a rhombohedral Ba3W2O9 (01-12)/γ-Sr2GeSe4 (010) stack was studied in r2SCAN+rVV10 with HSE06 band edges, where its valence band offset (Ba3W2O9 relative to Sr2GeSe4) equals -2.55 eV and its conduction band offset (Ba3W2O9 relative to Sr2GeSe4) equals -0.26 eV.
a cubic BaTe (100)/cubic Ca3BiN (100) stack was studied in r2SCAN+rVV10 with HSE06 band edges, where its valence band offset (BaTe relative to Ca3BiN) equals -2.21 eV and its conduction band offset (BaTe relative to Ca3BiN) equals -0.872 eV.
Fm-3m Cs2PbCl6(111) on I41/amd CaCrO4(100) was studied in r2SCAN+rVV10 with HSE06 band edges, where its valence band offset (Cs2PbCl6 relative to CaCrO4) equals -0.0818 eV and its conduction band offset (Cs2PbCl6 relative to CaCrO4) equals -1.22 eV.
an orthorhombic Ag2BaSnS4 (001)/cubic Y2Ti2O7 (100) stack was studied in r2SCAN+rVV10 with HSE06 band edges, where its valence band offset (Ag2BaSnS4 relative to Y2Ti2O7) equals 2.42 eV and its conduction band offset (Ag2BaSnS4 relative to Y2Ti2O7) equals -0.758 eV.
Within r2SCAN+rVV10 with HSE06 band edges, a cubic Si (110)/rhombohedral KPrO2 (10-14) stack (remark: 4f levels left out) is found to have a valence band offset (Si relative to KPrO2) of 1.77 eV and a conduction band offset (Si relative to KPrO2) of -2.14 eV.
Within r2SCAN+rVV10 with HSE06 band edges, a trigonal SiO2 (01-11)/rhombohedral Al2O3 (01-12) stack, fit 2 is found to have a valence band offset (SiO2 relative to Al2O3) of -0.138 eV and a conduction band offset (SiO2 relative to Al2O3) of -0.470 eV.
Within r2SCAN+rVV10 with HSE06 band edges, C2/m As2Te3(001) on Pm-3m CsCl(110) is found to have a valence band offset (As2Te3 relative to CsCl) of 2.06 eV and a conduction band offset (As2Te3 relative to CsCl) of -3.86 eV.
a rhombohedral AgScO2 (0001)/orthorhombic PtF4 (110) stack was studied in r2SCAN+rVV10 with HSE06 band edges, where its valence band offset (AgScO2 relative to PtF4) equals 1.67 eV and its conduction band offset (AgScO2 relative to PtF4) equals 1.89 eV.
a hexagonal Li3P (0001)/cubic InP (111)A stack, fit 2 was studied in r2SCAN+rVV10 with HSE06 band edges, where its valence band offset (Li3P relative to InP) equals 0.225 eV and its conduction band offset (Li3P relative to InP) equals 0.129 eV.
Within r2SCAN+rVV10 with HSE06 band edges, a hexagonal WS2 (0001)/cubic SnTe (100) stack is found to have a valence band offset (WS2 relative to SnTe) of -1.10 eV and a conduction band offset (WS2 relative to SnTe) of 0.151 eV.
a tetragonal CuGaS2 (110)/cubic BaS (100) stack was studied in r2SCAN+rVV10 with HSE06 band edges, where its valence band offset (CuGaS2 relative to BaS) equals 0.909 eV and its conduction band offset (CuGaS2 relative to BaS) equals 0.0270 eV.
Within r2SCAN+rVV10 with HSE06 band edges, a cubic Na2Se (111)/orthorhombic SrZrO3 (010) stack, fit 2 is found to have a valence band offset (Na2Se relative to SrZrO3) of 1.68 eV and a conduction band offset (Na2Se relative to SrZrO3) of -0.673 eV.
a cubic PbSe (100)/rhombohedral Bi2GeTe4 (0001) stack, fit 2 was studied in r2SCAN+rVV10 with HSE06 band edges, where its valence band offset (PbSe relative to Bi2GeTe4) equals 0.501 eV and its conduction band offset (PbSe relative to Bi2GeTe4) equals 0.469 eV.
Within r2SCAN+rVV10 with HSE06 band edges, a monoclinic AlNbO4 (001)/InSe (0001) [P-6m2] stack is found to have a valence band offset (AlNbO4 relative to InSe) of -2.92 eV and a conduction band offset (AlNbO4 relative to InSe) of 1.10 eV.
an orthorhombic PdS2 (001)/tetragonal CaHCl (001) stack was studied in r2SCAN+rVV10 with HSE06 band edges, where its valence band offset (PdS2 relative to CaHCl) equals 1.92 eV and its conduction band offset (PdS2 relative to CaHCl) equals -2.10 eV.
Fm-3m LiBr(100) on I-4 ZnAl2Se4(100) was studied in r2SCAN+rVV10 with HSE06 band edges, where its valence band offset (LiBr relative to ZnAl2Se4) equals 0.42 eV and its conduction band offset (LiBr relative to ZnAl2Se4) equals 3.33 eV.
Within r2SCAN+rVV10 with HSE06 band edges, P-3m1 La2O3(0001) on Pm-3m CsPbF3(100) is found to have a valence band offset (La2O3 relative to CsPbF3) of -1.14 eV.
P63cm YInO3(10-10) on Fm-3m PbSe(100) was studied in r2SCAN+rVV10 with HSE06 band edges, where its valence band offset (YInO3 relative to PbSe) equals -2.69 eV.
Within r2SCAN+rVV10 with HSE06 band edges, an orthorhombic CrSBr (001)/hexagonal WSe2 (0001) stack is found to have a valence band offset (CrSBr relative to WSe2) of -1.47 eV and a conduction band offset (CrSBr relative to WSe2) of -1.15 eV.
a cubic Cs2PbCl6 (111)/rhombohedral Bi2Te3 (0001) stack was studied in r2SCAN+rVV10 with HSE06 band edges, where its valence band offset (Cs2PbCl6 relative to Bi2Te3) equals -2.15 eV and its conduction band offset (Cs2PbCl6 relative to Bi2Te3) equals 0.0116 eV.
an orthorhombic BiVO4 (010)/monoclinic TaON (100) stack was studied in r2SCAN+rVV10 with HSE06 band edges, where its valence band offset (BiVO4 relative to TaON) equals -0.87 eV.
a cubic MgAl2O4 (111)/hexagonal WS2 (0001) stack was studied in r2SCAN+rVV10 with HSE06 band edges, where its valence band offset (MgAl2O4 relative to WS2) equals -0.38 eV and its conduction band offset (MgAl2O4 relative to WS2) equals 5.38 eV.
a perovskite GdGaO3 (100)/orthorhombic NaAlF4 (010) stack was studied in r2SCAN+rVV10 with HSE06 band edges (remark: 4f levels left out), where its valence band offset (GdGaO3 relative to NaAlF4) equals 2.72 eV and its conduction band offset (GdGaO3 relative to NaAlF4) equals -0.754 eV.
Within r2SCAN+rVV10 with HSE06 band edges, a rhombohedral CdCN2 (01-12)/HfO2 (010) [Pbca] stack is found to have a valence band offset (CdCN2 relative to HfO2) of 1.95 eV and a conduction band offset (CdCN2 relative to HfO2) of -0.46 eV.